DFT results

According to hybrid DFT (HSE06), Gd1 In3 (space group Pm-3m, No. 221) has a cell volume V (4 atoms) of 100.3 Å³. At the HSEsol level, antifluorite dilithium oxide shows a cell volume of 93.24 Å³ and a number of atoms in the cell of 12. At the SCAN level, Ba1 N1 O1 Y1 (space group P4/mmm, No. 123) shows a conventional cell volume of 72.07 Å³ and a number of atoms in the cell of 4. According to hybrid DFT (HSE06), lithium beryllium silicate (space group Pc, No. 7) has a unit cell volume of 140.6 Å³, a number of atoms in the cell of 16 and a volume per atom of 8.790 Å³. At the r2SCAN+U level, CsRb2NpF6 (space group C2/m) shows a unit cell volume of 481.2 Å³, a number of atoms in the cell of 20 and a volume per atom of 24.06 Å³. According to DFT (PBEsol), Al1 Bi1 O3 (space group P4mm, No. 99) has a unit cell volume (Z = 1) of 58.48 Å³ and a volume per atom of 11.70 Å³. At the DFT (r2SCAN) level, Pd1 Pt3 Sr2 (space group R-3m, No. 166) shows a cell volume (hexagonal axes, Z = 3) of 361.0 Å³ and a volume per atom of 20.06 Å³. At the r2SCAN+rVV10 level, Nb1 Se3 Sr1 (space group Pnma, No. 62) shows a volume of the conventional unit cell of 496.6 Å³, a number of formula units Z of 4 and a volume per atom of 24.83 Å³. According to DFT (r2SCAN), Ca5 P12 Rh19 (space group P-62m, No. 189) has a unit cell volume (Z = 1) of 536.0 Å³. According to DFT (r2SCAN), Mg3 Sr1 (space group P63/mmc, No. 194) has a volume of the conventional unit cell of 240.8 Å³, a number of atoms in the cell of 8 and a volume per atom of 30.10 Å³. According to DFT (PBEsol), ordered W0.2Mo0.8 (space group C2/m, No. 12) has a conventional cell volume of 154.2 Å³, a number of atoms in the cell of 10 and a volume per atom of 15.42 Å³. According to HSE12s+SOC, BaPt4Mg (space group F-43m) has a unit cell volume of 459.3 Å³ and a number of formula units Z of 4. According to r2SCAN+SOC, Mo1 Rh6 W1 (space group P-6m2, No. 187) has a unit cell volume of 112.2 Å³, a number of formula units Z of 1 and a volume per atom of 14.02 Å³. At the r2SCAN+U level, Cr1 Mn3 O24 P6 (space group R3, No. 146) shows a cell volume V (hexagonal axes) of 1211 Å³ and a number of formula units Z of 3. According to PET-MAD-S 1.6 (machine-learned potential), GaBPAs (space group Pmm2) has a unit cell volume of 66.84 Å³ and a number of formula units Z of 1. According to DFT (r2SCAN), Bi1 Tl1 (space group I4/m, No. 87) has a conventional cell volume (Z = 8) of 524.6 Å³ and a volume per atom of 32.78 Å³.